formula, symmetry, functional, remark, result
orthorhombic SnGeCSi5, P222, PBEsol, -, cell volume V (8 atoms) 151.1 Å³; volume per atom 18.89 Å³
CsCl-type AlRu, -, PBE, -, unit cell volume (2 atoms) 27.09 Å³; volume per atom 13.54 Å³
cubic magnesium manganese selenide (Mg3MnSe4), P-43m, r2SCAN+rVV10, -, conventional cell volume 206.2 Å³; number of atoms in the cell 8
trigonal ordered Mg0.5Hg0.5S, P3m1, AM05, -, unit cell volume (4 atoms) 96.90 Å³
HfCuSn, F-43m, vdW-DF3-opt1, -, unit cell volume (12 atoms) 230.2 Å³
IrTe2, Pnma, r2SCAN, -, unit cell volume 294.2 Å³; number of atoms in the cell 12; volume per atom 24.52 Å³
PdAgZn2, P4/mmm, PET-MAD-S 1.6 (machine-learned potential), -, conventional cell volume 59.23 Å³; number of formula units Z 1
NiAs-type NiBi, P63/mmc, PBEsol, -, volume of the conventional unit cell (Z = 2) 75.43 Å³; volume per atom 18.86 Å³
GaBiTe, Pnma, PET-OMat-S (machine-learned potential), doubtful: it relaxed to a cell whose proportions differ from the given one's by over 8%, volume of the conventional unit cell 400.6 Å³; number of atoms in the cell 12
CdGa2, I4/mmm, WC, -, unit cell volume (6 atoms) 114.5 Å³
VMo2, C2/m, r2SCAN, -, volume of the unit cell (12 atoms) 177.4 Å³; volume per atom 14.78 Å³
ScTi4Rh5, P4/mmm, PET-MAD-S 1.6 (machine-learned potential), -, unit cell volume 152.2 Å³; number of formula units Z 1; volume per atom 15.22 Å³